Simulation summary

Fe2NiCo (space group Imm2) by LDA (remark: doubtful: it includes the strain energy of another functional's geometry) → heat of formation 0.06 eV per atom
Cu2Sr4O7 (space group P21/c), mobile holes (h⁺) by r²SCAN + spin-orbit coupling (remark: The undoped crystal's own electrons and holes change the coefficient by 10 μV/K or more up to 10¹⁹ per cm³ at 900 K, and the second set's often at heavier doping and lower temperature too. Those values hang on the gap, and on giving electrons and holes the same relaxation time. r2SCAN usually makes a gap too narrow) → absolute Seebeck coefficient S(T = 900 K) at doping level N = 1e+19 cm⁻³ 545 uV/K, absolute Seebeck coefficient S(T = 900 K) at doping level N = 1e+20 cm⁻³ 405 uV/K, absolute Seebeck coefficient S(T = 900 K) at doping level N = 1e+21 cm⁻³ 215 uV/K
AuK2Br2Cl2 (space group Cmmm), -1.5% equibiaxial strain in (001) by PBEsol (remark: without LO-TO splitting) → highest Γ-point phonon frequency 272 cm^-1
Al4Rh2Zr5 (space group Pbam) by r2SCAN → Vzz(Rh) 15.4 ×10²¹ V/m², asymmetry parameter of the electric field gradient at Rh 0.17
Eu3GdV4O16 (space group C222) by r2SCAN → energy above the ground-state hull 0.0 meV/atom, cohesive energy Ec 6.16 eV per atom, density 5.35 g/cm^3
tetragonal Y2BiO2 (103) on a rhombohedral KYS2 (10-14) substrate by r²SCAN+rVV10 with HSE06 band edges (remark: this method failed a lab check: a barrier's change between two metals on one substrate) → Ec − EF at the interface 0.39 eV, EF − Ev at the interface 2.87 eV
MoLaN3 (space group P21/m) by HSE06 → theoretical E_gap 2.33 eV
ZnCaBaP2 (space group Cmc21) by r²SCAN and r²SCAN+rVV10 (remark: signs depend on the cell's orientation) → optical-phonon contribution to the Pockels tensor element r33 2.25 pm/V, optical-phonon contribution to the Pockels tensor element r13 -0.48 pm/V, optical-phonon contribution to the Pockels tensor element r51 -0.34 pm/V, optical-phonon contribution to the Pockels tensor element r42 -0.57 pm/V, optical-phonon contribution to the Pockels tensor element r23 -0.22 pm/V
V2CrAs4 (space group C2/m) by r2SCAN → size of the Cr NMR quadrupolar coupling CQ 3.32 MHz, highest Cr NQR frequency 1.70 MHz
amorphous Ti–O (33.3 at.% Ti and 66.7 at.% O), Cl_O center by HSE06 (remark: this method failed its lab check; a learned potential made the glass) → site-to-site spread (1σ) of the (+1/0) transition level above the valence band maximum 0.25 eV, site-to-site spread (1σ) of the (0/-1) transition level above the valence band maximum 0.16 eV
HfLi2K2Se4 (space group C2/m), neutral V_Li center, 27-atom supercell by r2SCAN → largest displacement magnitude among host-lattice atoms 0.194 Å
PdAuBi6 (space group R-3), neutral Bi-on-Au antisite, 32-atom cell by r²SCAN+SOC → mean density of states in a window of roughly ±0.4 eV centred on EF 0.517 states/eV per atom
La2BaGeN4 (space group Cmcm) by r2SCAN → average Bader charge of Ba 1.42 e, average Bader charge of La 1.87 e, average Bader charge of Ge 1.67 e, average Bader charge of N -1.71 e
tetragonal Pd4Se (100)/polar orthorhombic ZrO2 (210), lattice match 2 by r²SCAN+rVV10 (remark: this method failed a lab check: work of separation) → ideal work of separation 1.59 J/m²
HfFeGe (space group P-62m) by r2SCAN → energy above the ground-state hull 21 meV/atom, cohesive energy Ec 5.51 eV per atom, density 10.91 g/cm^3, spin-orbit-corrected formation energy per atom -0.538 eV per atom
GaSr2GeN (space group P21/m) by r²SCAN + spin-orbit coupling (remark: The undoped crystal's own electrons and holes change the coefficient by 10 μV/K or more up to 10¹⁸ per cm³ at 300 K, up to 10¹⁹ at 600 K and up to 10²⁰ at 900 K, and the second set's often at heavier doping and lower temperature too. Those values hang on the gap, and on giving electrons and holes the same relaxation time. r2SCAN usually makes a gap too narrow. HSE06 gives these bands a gap of 0.50 eV) → Seebeck coefficient α at 300 K without doping 200 uV/K, Seebeck coefficient α at 600 K without doping 127 uV/K, Seebeck coefficient α at 900 K without doping 105 uV/K